Calculated properties

layered LiRhO2 [R-3m]; PET-OMat-S (machine-learned potential); frequency of the lowest Γ-point optical mode (negative values denote imaginary frequencies) 145.4 cm-1
wurtzite MgSe [P63mc], at 1.5 GPa; DFT-PBEsol; frequency of the lowest Γ-point optical mode (negative values denote imaginary frequencies) 50.86 cm-1; κl,avg (300 K) 13.46 W/m·K; lattice contribution to the thermal conductivity normal to the c axis at 300 K 12.35 W/m·K; direction-averaged lattice contribution to the thermal conductivity at 300 K with every element isotopically pure 14.23 W/m·K
B2NP [Amm2]; PET-MAD-S 1.6+D3(BJ) (machine-learned potential); frequency of the lowest Γ-point optical mode (negative values denote imaginary frequencies) 400.1 cm-1
HfMoSi4 [#123]; DFT-PBEsol; frequency of the lowest Γ-point optical mode (negative values denote imaginary frequencies) 145.8 cm-1; ρph(300 K) in the ab plane 16.99 μΩ cm; e-ph resistivity at 300 K (I ∥ c) 33.52 μΩ cm; λep 0.427; electron MFP at 300 K 9.673 nm